Compound, Space group, System, Method, Remark, Result
V (110)/c-BN (110), -, -, r2SCAN+rVV10, this method failed a lab check: work of separation, work of separation 4.04 J/m²
NaTaNb2O5F6, "C2/c, #15", (001) surface plane, DFT (r2SCAN), may be polar, surface energy 0.66 J/m2
MgZn3S3Se, "P3m1, #156", "(11-20) surface plane, 7.8 Å film", hybrid DFT (HSE06), -, computed band gap 3.59 eV
LiSr2Al(CN2)4, "Pban, #50", -, r2SCANh, -, magnetic moment 0.00 μB/atom
CdTaN2, "I4_1/amd, #141", -, DFT (r2SCAN), -, density 11.23 g/cm³; mean distance to the nearest neighbour 2.205 Å; lattice constant a 4.494 Å; lattice constant c 9.411 Å; mean distance from the Cd site to its 6 nearest neighbours 2.341 Å
LiCrSnS4, "Imma, #74", -, DFT (r2SCAN), -, magnetic moment 0.00 μB/atom
K3LiU2S6, "C2/m, #12", -, r2SCAN+rVV10, -, volume 25.5 Å³/atom
La4N2S3, "Pnnm, #58", at 300 K, DFT (r2SCAN), -, cubic forces at classical thermal displacements percent of harmonic 14; four phonon percent of heat carrying phonons scattering 6; tunnelling percent of conductivity 6
amorphous Al2MgO4, -, Cu interstitial, hybrid DFT (HSE06), this method missed its lab check; a learned potential made the glass; often inside a band, standard deviation over sites of the vertical level above valence band (charge 0 to -1) 0.21 eV
amorphous Hf25.9Al4.4Zr3.7O65.9, -, -, r2SCAN with HSE06's shift, a learned potential made the glass, computed Tauc gap 5.407 eV; refractive index at 633 nm 2.077
Co2Ni6Cu3, R-3m, -, DFT (r2SCAN), -, site moments (Co) 2.00 μB
Hg4SeS3, "Pmn2_1, #31", "S-site vacancy, site 4b at 0.25 0.33 0.11", hybrid DFT (HSE06), further charges may be stable, transition level above valence band (+2/+1) 0.31 eV; transition level below conduction band (+2/+1) 0.00 eV; transition level above valence band (+1/0) 0.31 eV; transition level below conduction band (+1/0) 0.00 eV
Mg4Hf2TaV2N9, "C2/m, #12", -, DFT (r2SCAN), -, largest atomic moment 1.28 μB; magnetisation 0.00 T; size of the spin polarisation at Fermi level 0.00 %; lead of parallel spins over the best other order -115 meV per magnetic atom
NaReBr6, "C2/m, #12", -, r2SCAN+rVV10, -, states at Fermi level with spin-orbit coupling 0.40 per eV per atom
Ga4As3N, "P-43m, #215", -, DFT (r2SCAN), -, reflectance (450 nm) 34 %; reflectance (550 nm) 29 %; reflectance (633 nm) 28 %; reflectance (650 nm) 28 %
BaBi2O6, "P-31m, #162", at 600 K, DFT (r2SCAN), -, median free path (heat carriers) 10 nm; median speed (heat carriers) 1.9 km/s; median lifetime (heat carriers) 5.7 ps